{"compound": "Ta2ScMgN4", "space_group": "#10", "method": "r²SCAN", "small-sphere absorption in water over the 400–700 nm range [μm²/μm³]": 37, "small-sphere absorption in water over the 700–1350 nm range [μm²/μm³]": 5.8}